Simulation summary

IrNi5CuAu (space group Immm) by MACE-MPA-0 (machine-learned potential) => volume of the unit cell 199.1 Å³, number of formula units Z 2
Ba2BN2Br (space group R-3m, no. 166) by DFT (LDA) => volume of the unit cell (hexagonal axes) 430.2 Å³, number of atoms in the cell 18
SnCd3TeSe3 (space group Fmm2, no. 42) by BEEF-vdW => volume of the unit cell 854.5 Å³, number of atoms in the cell 32
SnSiGe2 (space group R3m) by DFT-PBEsol => volume of the unit cell (hexagonal axes) 300.1 Å³, number of formula units Z 3
HgZn2In2O6 (space group R3m, no. 160) by hybrid DFT (HSE06) => volume of the unit cell (hexagonal axes, 33 atoms) 449.5 Å³
In3P2As (space group I-4m2, no. 119) by DFT (r2SCAN) => volume of the unit cell 319.5 Å³, number of atoms in the cell 12
Cs2CeCl6 (space group P-3m1, no. 164) by DFT (r2SCAN) => volume of the unit cell (Z = 1) 299.4 Å³
KAuO2 (space group Cmcm, no. 63) by DFT-PBEsol => volume of the unit cell (Z = 4) 307.4 Å³
PbSrZrSnO6 (space group F-43m) by DFT (r2SCAN) => volume of the unit cell 555.0 Å³, number of formula units Z 4
Rb3KIn4Bi4H4 (space group R3m, no. 160) by hybrid DFT (HSE06) => volume of the unit cell (hexagonal axes) 1543 Å³, number of formula units Z 3
Ti5In (space group Amm2, no. 38) by DFT (r2SCAN) => volume of the unit cell (Z = 2) 215.6 Å³, volume per atom 17.96 Å³
Ag4Ge2S2Te3Se (space group P1, no. 1) by DFT-PBEsol => volume of the unit cell (12 atoms) 313.1 Å³